First-principles data

In2CrAsTe3 (space group R3m) / r²SCAN+rVV10 (remark: the magnetic order is undecided) / total spin moment 0.00 μB per formula unit
Pr4CuS3 (space group R-3m) / r2SCAN (remark: 4f moments left out) / total spin moment 0.00 μB per formula unit
Mg3BN3 (space group P-6m2) / r²SCANh / total spin moment 0.00 μB per formula unit
Li3Ga5N6 (space group Cm) / HSE06 / total spin moment 0.00 μB per formula unit
Na2Mn2CuP2Cl (space group P4/nmm) / r²SCAN+rVV10 / total spin moment 0.00 μB per formula unit
BiPdI (space group P2_13) / r2SCAN / total spin moment 0.00 μB per formula unit
Y2IrGe4 (space group Amm2) / r2SCAN / total spin moment 0.00 μB per formula unit
Fe3Co6Ni2Pd4 (space group Cm) / r2SCAN (remark: another spin order may be lower) / total spin moment 22.65 μB per formula unit